* RbMgPuSe3 (Cmcm): r²SCAN+rVV10 sizes of spin moments (with spin-orbit coupling, Pu) 4.66 μB
* CsIn₂NpCl₆ (No. 146): r²SCAN+rVV10 sizes of spin moments (with spin-orbit coupling, Np) 3.53 μB, net spin moment (with spin-orbit coupling) 3.88 μB per formula unit
* FeNiPt₂ (No. 139): r2SCAN meta-GGA sizes of spin moments (with spin-orbit coupling, Fe) 3.39 μB, sizes of spin moments (with spin-orbit coupling, Ni) 0.90 μB, sizes of spin moments (with spin-orbit coupling, Pt) 0.40 μB, net spin moment (with spin-orbit coupling) 4.91 μB per formula unit
* EuPdTeO₆ (No. 149): r2SCAN meta-GGA sizes of spin moments (with spin-orbit coupling, Eu) 6.26 μB, sizes of spin moments (with spin-orbit coupling, Pd) 0.35 μB, net spin moment (with spin-orbit coupling) 6.98 μB per formula unit
* Cs₂Ca₂NpO₆ (No. 12): r²SCAN+U sizes of spin moments (with spin-orbit coupling, Np) 0.99 μB, net spin moment (with spin-orbit coupling) 0.94 μB per formula unit
* K3PaBr6 (P21/c): r²SCAN+rVV10 sizes of spin moments (with spin-orbit coupling, Pa) 1.68 μB, net spin moment (with spin-orbit coupling) 1.92 μB per formula unit
* MnICl (No. 11): r²SCAN+U+rVV10 sizes of spin moments (with spin-orbit coupling, Mn) 4.48 μB
* EuReH₉ (No. 63): r2SCAN meta-GGA sizes of spin moments (with spin-orbit coupling, Eu) 6.73 μB, net spin moment (with spin-orbit coupling) 6.98 μB per formula unit
* YbMnIrGe₂ (No. 119): r2SCAN meta-GGA sizes of spin moments (with spin-orbit coupling, Mn) 3.43 μB, net spin moment (with spin-orbit coupling) 0.07 μB per formula unit
* NiRhIr₂ (No. 119): r2SCAN meta-GGA sizes of spin moments (with spin-orbit coupling, Ni) 0.66 μB, sizes of spin moments (with spin-orbit coupling, Rh) 0.18 μB, sizes of spin moments (with spin-orbit coupling, Ir) 0.16 μB, net spin moment (with spin-orbit coupling) 1.11 μB per formula unit
* TlCeCr₂O₈ (No. 12): r²SCAN+U sizes of spin moments (with spin-orbit coupling, Ce) 0.94 μB, net spin moment (with spin-orbit coupling) 0.99 μB per formula unit
* 1T-CrTe₂: r²SCAN+rVV10 sizes of spin moments (with spin-orbit coupling, Cr) 2.96 μB, sizes of spin moments (with spin-orbit coupling, Te) 0.19 μB, net spin moment (with spin-orbit coupling) 2.57 μB per formula unit